compound & space group & functional & result \\
\hline
Cd3 Cu4 O7 & Imm2 & GGA-PBEsol & unit cell volume 319.6 Å³; number of atoms in the cell 28 \\
Mo2 Nb1 Ti1 & Imm2 & PET-OMat-S (machine-learned potential) & volume of the conventional unit cell (8 atoms) 132.0 Å³ \\